First-principles data

At the r2SCAN+rVV10 level, Na2BaCaCl6 [R3] shows a volume of the conventional unit cell (hexagonal axes) of 830.1 Å³ and a number of atoms in the cell of 30.